First-principles data

HSE06+SOC gives monoclinic As₂Te₅ (C2/m, No. 12) a thermoelectric power of the undoped crystal along its least conducting principal axis at 300 K of 35 uV/K, a thermoelectric power of the undoped crystal along its least conducting principal axis at 600 K of 55 uV/K and a thermoelectric power of the undoped crystal along its least conducting principal axis at 900 K of 54 uV/K. HSE06+SOC predicts that orthorhombic BaP₁₀ (Cmc2₁, No. 36) has an intrinsic Seebeck coefficient at 900 K of -104 uV/K. r2SCAN+SOC predicts that monoclinic ordered Ba₀.₅Sr₀.₅As₃ (Cm, No. 8) (remark: The undoped crystal's own electrons and holes change the coefficient by 10 μV/K or more up to 10²⁰ per cm³ at 300 K, up to 10²⁰ at 600 K and up to 10²⁰ at 900 K, and the second set's often at heavier doping and lower temperature too. Those values, of which some even have their sign reversed, hang on the overlap, and on giving electrons and holes the same relaxation time. r2SCAN can close a real gap. HSE06 gives these bands a gap of 0.03 eV) has a thermoelectric power of the undoped crystal along its least conducting principal axis at 300 K of -17 uV/K, a thermoelectric power of the undoped crystal along its least conducting principal axis at 600 K of -74 uV/K and a thermoelectric power of the undoped crystal along its least conducting principal axis at 900 K of -121 uV/K. HSE06+SOC gives Ca2ZnP2 (Cmc21) an intrinsic Seebeck coefficient at 900 K of -315 uV/K. r2SCAN+SOC predicts that hexagonal CaIn₂ (P6₃/mmc, No. 194) (remark: The undoped crystal's own electrons and holes change the coefficient by 10 μV/K or more up to 10²⁰ per cm³ at 300 K, up to 10²¹ at 600 K and up to 10²¹ at 900 K, and the second set's often at heavier doping and lower temperature too. Those values, of which some even have their sign reversed, hang on the overlap, and on giving electrons and holes the same relaxation time. r2SCAN can close a real gap. HSE06 gives these bands no gap) has an intrinsic Seebeck coefficient at 300 K of -14 uV/K, an intrinsic Seebeck coefficient at 600 K of -28 uV/K and an intrinsic Seebeck coefficient at 900 K of -38 uV/K. HSE06+SOC predicts that tetragonal LiIrSn₄ (I4/mcm, No. 140) has an intrinsic Seebeck coefficient at 300 K of -21 uV/K, an intrinsic Seebeck coefficient at 600 K of -19 uV/K and an intrinsic Seebeck coefficient at 900 K of -14 uV/K. r2SCAN+SOC predicts that rhombohedral SbSiSe₃ (R-3, No. 148) (remark: The undoped crystal's own electrons and holes change the coefficient by 10 μV/K or more up to 10¹⁹ per cm³ at 900 K, and the second set's often at heavier doping and lower temperature too. Those values hang on the gap, and on giving electrons and holes the same relaxation time. r2SCAN usually makes a gap too narrow. HSE06 gives these bands a gap of 0.89 eV) has an intrinsic Seebeck coefficient at 600 K of -249 uV/K and an intrinsic Seebeck coefficient at 900 K of -106 uV/K. HSE06+SOC gives monoclinic Ba₂Cu₂ThS₅ (C2/m, No. 12) an intrinsic Seebeck coefficient along the direction of highest electrical conductivity at 900 K of -401 uV/K, a zero-doping Seebeck coefficient at 900 K in the second most conductive principal direction of -578 uV/K and a thermoelectric power of the undoped crystal along its least conducting principal axis at 900 K of -620 uV/K.